Calculated properties

When EuMn2O8 (No. 164) is calculated with r2SCAN+rVV10, the interband ε_2 at 0.5 eV is 7.6, the interband ε_2 at 0.75 eV is 5.4, the interband ε_2 at 1 eV is 2.7, the interband ε_2 at 1.25 eV is 1.3, the interband ε_2 at 1.5 eV is 0.85 and the interband ε_2 at 2 eV is 0.91.